Computed values

Task: estimate the r2SCAN+rVV10 result for the Ta (100)/SnO (001) interface (remark: this method failed a lab check: work of separation).
Answer: W$_{sep}$ 1.39 J/m^2

Q: What does r2SCAN+rVV10 give for the AcCl$_3$ (10-10)/WSe$_2$ (0001) interface?
A: The W$_{sep}$ is 0.178 J/m^2, the minimum interfacial distance is 3.34 Å and the interfacial dipole energy is 0.0899 eV.

Task: estimate the r2SCAN+rVV10 result for Si$_2$N$_2$O (010) (sinoite structure) with a Re (0001) overlayer (remark: this method failed its lab check).
Answer: W$_{sep}$ 2.47 J/m^2, W$_{adh}$ (upper limit 2 × metal surface energy) 2.47 J/m^2 and equilibrium wetting angle θ$_{eq}$ 103 °

Q: What does r2SCAN+rVV10 give for Pm-3m PrCd(110) on P4/mmm MnAl(201)?
A: The W$_{sep}$ is 2.26 J/m^2, the minimum interfacial distance is 2.76 Å and the ΔΦ (PrCd relative to MnAl) is -0.907 eV.

Task: estimate the r2SCAN+rVV10 result for P41212 Ti5Si4(001) on Fm-3m SrS(100) (remark: this method failed a lab check: work of separation).
Answer: W$_{sep}$ 0.967 J/m^2

Task: estimate the r2SCAN+rVV10 result for the LaRu$_2$ (111)/TiSb$_2$ (112) interface.
Answer: W$_{sep}$ 2.90 J/m^2, minimum interfacial distance 2.34 Å and ΔΦ (LaRu$_2$ relative to TiSb$_2$) -1.84 eV

Task: estimate the r2SCAN+rVV10 result for the AuSn (10-10)/LaP (100) interface (remark: this method failed a lab check: work of separation).
Answer: W$_{sep}$ 1.14 J/m^2

Q: What does r2SCAN+rVV10 give for the YbPd (110)/AlF$_3$ (10-14) interface (remark: this method failed a lab check: work of separation)?
A: The W$_{sep}$ is 1.46 J/m^2.